crystal; case; theory; remark; metastable (4+/3+) transition level above the valence band [eV]
baddeleyite-type hafnium oxide; complex of the Cu interstitial and C incorporated on the O sublattice; DFT-r2SCAN; "the host may rearrange around C_O–Cu_i(+4); a level of C_O–Cu_i may be missing"; 1.56